{"compound": "tetragonal silver copper manganese antimonide AgCuMn2Sb2", "space_group": "P-4m2", "method": "PBEsol", "total spin moment [μB/formula unit]": 0.00}
{"compound": "tetragonal Mg4As2N", "space_group": "I4/mmm", "method": "r2SCAN", "total spin moment [μB/formula unit]": 0.00}
{"compound": "orthorhombic Hf-Au-Al compound HfAuAl", "space_group": "Pnma", "method": "r2SCAN", "remark": "the magnetic order is undecided", "total spin moment [μB/formula unit]": 0.00}
{"compound": "tetragonal Fe-Co-Ni compound Fe5Co2Ni", "space_group": "P4/mmm", "method": "PBEsol", "total spin moment [μB/formula unit]": 17.35}
{"compound": "Cs2VO(SO4)2", "space_group": "Cc", "method": "r2SCAN+U+rVV10", "remark": "the magnetic order is undecided", "total spin moment [μB/formula unit]": 0.00}
{"compound": "tetragonal Mn-Rh-Ir compound MnRhIr2", "space_group": "I4/mmm", "method": "r2SCAN", "total spin moment [μB/formula unit]": 0.00}
{"compound": "monoclinic Ca-Ni-Cu compound Ca3NiCu2", "space_group": "C2/c", "method": "r2SCAN", "total spin moment [μB/formula unit]": 0.00}
{"compound": "rhombohedral cesium copper antimonide Cs3Cu3Sb2", "space_group": "R-3m", "method": "r2SCAN", "total spin moment [μB/formula unit]": 0.00}
{"compound": "orthorhombic Cr-Au compound Cr3Au5", "space_group": "Cmmm", "method": "vdW-DF2", "remark": "not the ground state", "total spin moment [μB/formula unit]": 11.91}
{"compound": "cubic Th-Mn-Co compound ThMnCo4", "space_group": "F-43m", "method": "r2SCAN", "total spin moment [μB/formula unit]": 9.2}
{"compound": "orthorhombic lithium nickel zinc arsenide Li3Ni2ZnAs3", "space_group": "Amm2", "method": "r2SCAN+rVV10", "total spin moment [μB/formula unit]": 0.00}
{"compound": "Co3Ti2Si", "space_group": "P-3m1", "method": "WC", "remark": "another spin order may be lower", "total spin moment [μB/formula unit]": 2.27}
{"compound": "hexagonal Ca-Zn-Ga compound Ca2ZnGa3", "space_group": "P6/mmm", "method": "r2SCAN", "total spin moment [μB/formula unit]": 0.00}
{"compound": "hexagonal copper silicide Cu7Si", "space_group": "P-6m2", "method": "r2SCAN", "total spin moment [μB/formula unit]": 0.00}
{"compound": "tetragonal Pt-Cu-Zn compound Pt13Cu2Zn5", "space_group": "P4/mmm", "method": "r2SCAN", "total spin moment [μB/formula unit]": 0.00}
{"compound": "zircon-type samarium chromate(V)", "method": "HSE06", "total spin moment [μB/formula unit]": 6.0}
{"compound": "triclinic Pd-Ag-Au compound Pd2Ag5Au2", "space_group": "P-1", "method": "r2SCAN", "total spin moment [μB/formula unit]": 0.00}
{"compound": "CaMnF6", "space_group": "Fm-3m", "method": "r2SCAN", "remark": "other calculations of this phase find no net moment", "total spin moment [μB/formula unit]": 3.00}
{"compound": "triclinic bismuth tantalate", "space_group": "P-1", "method": "r2SCAN+rVV10", "total spin moment [μB/formula unit]": 0.00}
{"compound": "rhombohedral Hg2OS", "space_group": "R3m", "method": "r2SCAN+rVV10", "total spin moment [μB/formula unit]": 0.00}
{"compound": "orthorhombic chromium indium gallium oxide Cr2InGaO8", "space_group": "Imm2", "method": "PBEsol", "remark": "another spin order may be lower", "total spin moment [μB/formula unit]": 2.00}
{"compound": "tetragonal strontium tin sulfide Sr4SnS5", "space_group": "I4", "method": "HSE06", "total spin moment [μB/formula unit]": 0.00}
{"compound": "Pd5Mn", "space_group": "Cmmm", "method": "SOGGA", "total spin moment [μB/formula unit]": 5.03}
{"compound": "monoclinic CaGeS2", "space_group": "P21/m", "method": "r2SCAN", "total spin moment [μB/formula unit]": 0.00}